Computed values

| Compound | Space group | Functional | Remark | Result |
|---|---|---|---|---|
| rutile PtO2 | P42/mnm | r²SCAN | - | total magnetic moment 0.00 μB/formula unit |
| monoclinic Nb6Si (niobium silicide) | C2/m | r²SCAN | - | M_tot 0.00 μB per formula unit |
| orthorhombic K2VCl6 (potassium vanadium chloride) | Pnnm | r²SCAN+U+rVV10 | - | net magnetisation per formula unit 1.00 μ_B |
| orthorhombic Ag-Rh-Au compound Ag2RhAu | Cmmm | AM05 | another spin order may be lower | net magnetisation per formula unit 0.54 μ_B |